Simulation summary

Calculations on KZnAs (P6_3/mmc, #194) with r²SCAN+rVV10 yield an elastic constant (C11) of 115 GPa, an elastic constant (C12) of 32.1 GPa, an elastic constant (C13) of 11.0 GPa, an elastic constant (C33) of 45.5 GPa and an elastic constant (C44) of 18.2 GPa.
Calculations on CaAl2Sb2O7 (R32, #155) (for T = 300 K) with r2SCAN yield a lattice thermal conductivity (a) of 5.6 W/(m K), a lattice thermal conductivity (b) of 5.6 W/(m K) and a lattice thermal conductivity (c) of 4.0 W/(m K).
Calculations on a lithium-on-beryllium substitution in BeZnGe2As4 (I-4, #82) with HSE06 yield a transition level above valence band (0/-1) of 0.03 eV and a transition level below conduction band (0/-1) of 1.28 eV.
Calculations on an iodine-on-sulfur substitution in tetragonal AgGaS2 (1 out of 16) with PBEsol yield a lattice constant a of 5.691 Å, a lattice constant c of 10.74 Å, a mean distance from the doped site to its 4 nearest neighbours of 2.834 Å and a change in volume per atom of 3.896 %.